Computed values

compound  symmetry  method  remark  result
NbTi3Si8  Pmm2  PBEsol  -  cell volume V (Z = 1) 169.0 Å³
CrTiCN  P4/mmm, #123  PET-OMat-S (machine-learned potential)  not the ground state  cell volume V 38.04 Å³; number of atoms in the cell 4
Ru2Pt  Immm  PET-MAD-S 1.6 (machine-learned potential)  -  cell volume V 84.26 Å³; number of formula units Z 2; volume per atom 14.04 Å³
BaCa$_{2}$MgSi$_{2}$O$_{8}$  P-3, #147  r2SCAN  -  cell volume V 173.3 Å³; number of formula units Z 1
W$_{2}$Nb intermetallic  Cmcm, #63  HISS+SOC  -  cell volume V 196.3 Å³; number of atoms in the cell 12
lanthanum copper silicide LaCu$_{5}$Si  P2$_{1}$/m, #11  r2SCAN  -  cell volume V 658.6 Å³; number of atoms in the cell 42; volume per atom 15.68 Å³
D019 MoRh3  P63/mmc  r2SCAN  -  cell volume V (8 atoms) 112.0 Å³
GeO$_{2}$  Ima2, #46  PBEsol  -  cell volume V (Z = 8) 460.7 Å³; volume per atom 19.20 Å³
WRu2N3  P-6m2  PBEsol  -  cell volume V 60.64 Å³; number of atoms in the cell 6
scandium palladium silicide ScPdSi  P6$_{3}$/mmc, #194  PET-MAD-S 1.6 (machine-learned potential)  -  cell volume V 98.93 Å³; number of formula units Z 2; volume per atom 16.49 Å³
SrMnO3  Pm-3m  MACE-MPA-0 (machine-learned potential)  not the ground state  cell volume V (Z = 1) 58.44 Å³; volume per atom 11.69 Å³
sodium chromium fluoride Na$_{2}$CrF$_{4}$  P2$_{1}$/c, #14  r²SCAN+U  -  cell volume V 177.0 Å³; number of atoms in the cell 14; volume per atom 12.64 Å³
Ge$_{2}$WO$_{5}$  Cc, #9  r2SCAN  -  cell volume V (Z = 4) 455.0 Å³
calcium iridium germanide CaIrGe$_{2}$  R-3m, #166  optB86b-vdW+U  -  cell volume V (hexagonal axes) 232.8 Å³; number of formula units Z 3; volume per atom 19.40 Å³
ReSi  P213  PET-OMat (a learned potential that was trained on PBE), at its own relaxed structure and not DFT's  -  cell volume V 111.1 Å³; number of formula units Z 4
Mg$_{2}$Ga$_{2}$Al$_{3}$ intermetallic  C2/m, #12  r2SCAN  -  cell volume V (14 atoms) 254.2 Å³
D023 ZrAl$_{3}$  I4/mmm, #139  r2SCAN  -  cell volume V (Z = 4) 275.7 Å³
NaCoAsO$_{4}$  P2$_{1}$, #4  PBE  -  cell volume V 219.9 Å³; number of formula units Z 2
Li7TaO6  R3  HSE06  -  cell volume V (hexagonal axes, 42 atoms) 384.0 Å³
barium copper phosphide BaCuP  P6$_{3}$/mmc, #194  PBE  -  cell volume V 141.4 Å³; number of atoms in the cell 6
tin sulfide Sn$_{3}$S$_{4}$  Pm-3m, #221  r2SCAN  -  cell volume V 165.9 Å³; number of formula units Z 1
MgCdTe2  Pmc21  HSE06  -  cell volume V 276.1 Å³; number of atoms in the cell 8; volume per atom 34.51 Å³
tantalum vanadium molybdenum carbide TaVMoC$_{3}$  P3m1, #156  PBEsol  -  cell volume V 59.84 Å³; number of atoms in the cell 6
GaAl$_{3}$N$_{3}$Sb  P3m1, #156  r²SCAN+rVV10  -  cell volume V 115.5 Å³; number of formula units Z 1; volume per atom 14.44 Å³
CsRb$_{3}$TeSe  I2$_{1}$2$_{1}$2$_{1}$, #24  LDA  -  cell volume V 1074 Å³; number of atoms in the cell 24
CoAgAl3  P3m1  r2SCAN  -  cell volume V (5 atoms) 76.08 Å³
Li$_{2}$BC  P6$_{3}$/mmc, #194  r²SCAN+rVV10  -  cell volume V 79.52 Å³; number of atoms in the cell 8
C9H5N  P-1  r²SCAN+D3(BJ)  -  cell volume V (Z = 2) 325.0 Å³
NiSO$_{4}$  Cmcm, #63  BEEF-vdW  -  cell volume V 270.7 Å³; number of formula units Z 4; volume per atom 11.28 Å³
lithium osmium palladium oxide Li$_{3}$Os$_{3}$PdO$_{8}$  R-3m, #166  r2SCAN  -  cell volume V (hexagonal axes) 464.5 Å³; number of formula units Z 3
lead cadmium telluride Pb$_{4}$CdTe$_{5}$  C2/m, #12  PBEsol  -  cell volume V (20 atoms) 641.8 Å³
CoAu$_{2}$In intermetallic  Pmmm, #47  PBEsol  -  cell volume V 63.82 Å³; number of atoms in the cell 4; volume per atom 15.96 Å³